DFT results

Sr3In3Sn2GeH3 in R3 by r²SCAN => cell volume (hexagonal axes, Z = 3) 858.5 Å³
strontium tantalum oxynitride (SrTaO₂N) in No. 46 by r²SCAN => unit-cell volume 261.8 Å³, number of formula units Z 4